Computed values

Calculations on Cd3HgS4 (Amm2, no. 38) with LDA yield a unit cell volume of 379.2 Å³, a number of atoms in the cell of 16 and a volume per atom of 23.70 Å³. With r2SCAN+rVV10, we obtain for Mg2ZnSeS2 (Cmc21) a unit cell volume of 539.5 Å³ and a number of atoms in the cell of 24.